{"formula": "KNOF2", "sg": "Pnma", "case": "(100) surface, ending in 2 F over K, from the bulk band edges", "xc": "DFT-HSE06", "surface ionization energy [eV]": 8.3}
{"formula": "CaRh6SbAs3", "sg": "#187", "xc": "DFT-r2SCAN", "shortest Rh–As distance [angstrom]": 2.44, "shortest Rh–Sb distance [angstrom]": 2.61, "shortest Ca–As distance [angstrom]": 3.07}
{"formula": "C9H9Br3N2O3", "sg": "P-1", "xc": "r²SCAN+rVV10", "electron density-of-states effective mass [m0]": 7.0, "effective density of states at the conduction band edge at 300 K [per cm³]": 4.6e+20, "energy separation between the two lowest conduction bands [eV]": 0.11, "effective mass of a hole (m*_h) [m0]": 4.8, "hole DOS mass m_dh [m0]": 6.6, "effective density of states in the valence band at 300 K [per cm³]": 4.3e+20}
{"formula": "BaBe2(BO3)F3", "sg": "#173", "xc": "DFT-r2SCAN", "ΔH_f [eV atom⁻¹]": -3.4}
{"formula": "LiGa4I5", "sg": "#79", "xc": "DFT-HSE06", "calculated direct band gap [eV]": 2.23, "calculated energy gap including spin-orbit interaction [eV]": 2.17, "calculated minimum direct band gap with spin-orbit coupling [eV]": 2.17}
{"formula": "Sn3WTe2S2Se4", "sg": "Pm", "case": "on the lattice of Mo3WTe2S2Se4", "xc": "r²SCAN+rVV10", "mean NN distance [angstrom]": 2.576, "average nearest-neighbor distance at the 6-coordinate Sn site [angstrom]": 2.761}
{"formula": "TiNb2Se6", "sg": "#12", "xc": "r²SCAN+rVV10", "calculated band-gap energy [eV]": 0.0}
{"formula": "Sr3Ca3Ga4As8", "sg": "#5", "xc": "DFT-PBEsol", "atomic volume [Å³ per atom]": 25}
{"formula": "InNbB2O6", "sg": "Pmn21", "xc": "DFT-r2SCAN", "remark": "has imaginary modes", "high-frequency dielectric constant": 3.95, "vibrational part of the static dielectric constant": 17.6, "refr. index": 1.99, "Δn": 0.049, "below-bandgap Fresnel reflectance": 0.109, "electronic polarizability [Å³ per formula unit]": 16.7}
{"formula": "BaYF5", "sg": "C2/c", "xc": "DFT-r2SCAN", "shortest Y–F distance [angstrom]": 2.24, "shortest Ba–F distance [angstrom]": 2.68}
{"formula": "InAl2N3", "sg": "#36", "case": "holes", "xc": "HSE06 + SOC", "peak relaxation-time-normalized power factor at 300 K [×10¹⁰ W/(m K² s)]": 37, "peak relaxation-time-normalized power factor at 600 K [×10¹⁰ W/(m K² s)]": 70, "peak relaxation-time-normalized power factor at 900 K [×10¹⁰ W/(m K² s)]": 81}
{"formula": "Mg2Hg2SSe3", "sg": "#156", "xc": "GLLB-SC", "hole effective mass (harmonic mean over directions) [m0]": 0.249}
{"formula": "La2NiPd3Al2", "sg": "P3m1", "xc": "DFT-r2SCAN", "La 5d contribution to N(E_F) in states per eV per La atom": 0.63, "La 4f contribution to N(E_F) in states per eV per La atom": 0.091, "Ni 3d contribution to N(E_F) in states per eV per Ni atom": 0.40, "Pd 4d contribution to N(E_F) in states per eV per Pd atom": 0.15, "Al 3p contribution to N(E_F) in states per eV per Al atom": 0.61}
{"formula": "RbIBr", "sg": "#12", "xc": "HSE06+BSE", "lowest direct exciton binding energy [eV]": 1.857}
{"formula": "SrNiCuIn", "sg": "#160", "xc": "DFT-r2SCAN", "wavelength at the reflectance minimum [nm]": 530, "reflectance at the dip [%]": 44}
{"formula": "FeTaO4", "sg": "Pnc2", "xc": "r²SCAN+U", "B/G ratio": 2.37, "speed of sound (longitudinal) [km s⁻¹]": 6.52, "sound velocity v_T (shear mode) [km s⁻¹]": 3.39, "Debye-averaged speed of sound [km s⁻¹]": 3.79, "Debye temperature θ_D [K]": 508, "minimum lattice thermal conductivity κ_min [W/mK]": 1.5}
{"formula": "Ba3Ag3Zn", "sg": "#12", "xc": "DFT-r2SCAN", "per-atom electron population of the occupied Ba(5p) states": 6.0, "Ba 5p-band center vs. E_F (occupied states) [eV]": -14.35, "per-atom electron population of the occupied Ag(4d) states": 9.9, "Ag 4d-band center vs. E_F (occupied states) [eV]": -4.97, "per-atom electron population of the occupied Zn(3d) states": 10, "Zn 3d-band center vs. E_F (occupied states) [eV]": -7.52}
{"formula": "C10H10AgBF4N4S", "sg": "P21212", "xc": "r²SCAN+rVV10", "calculated band-gap energy [eV]": 2.9}
{"formula": "Sr2Rh2Zn3", "sg": "#12", "xc": "DFT-r2SCAN", "ΔH_f [eV atom⁻¹]": -0.4}
{"formula": "ZrTiV4", "sg": "F-43m", "xc": "DFT-PBEsol", "bulk modulus K [GPa]": 154}
{"formula": "W7As2", "sg": "#139", "xc": "DFT-r2SCAN", "atomic volume [Å³ per atom]": 17}
{"formula": "Ni2InAlO5", "sg": "#12", "xc": "r²SCAN+U", "atomic volume [Å³ per atom]": 10}
{"formula": "Hf3SnO8", "sg": "#3", "case": "electrons", "xc": "HSE06 + SOC", "peak relaxation-time-normalized power factor at 600 K with S at least 100 μV K⁻¹ in absolute value [×10¹⁰ W/(m K² s)]": 14}
{"formula": "Ba2NdInS5", "sg": "Cmc21", "xc": "r²SCAN+rVV10", "shortest In–S distance [angstrom]": 2.41, "shortest Nd–S distance [angstrom]": 2.72, "shortest Ba–S distance [angstrom]": 3.15}